1. tetragonal Mg$_2$TiPt$_3$ (P4/mmm, no. 123): r²SCAN unit cell volume (Z = 1) 92.88 Å³
2. monoclinic CdHg$_3$S$_4$ (Cm, no. 8): GGA-PBEsol unit cell volume 405.6 Å³, number of formula units Z 2, volume per atom 25.35 Å³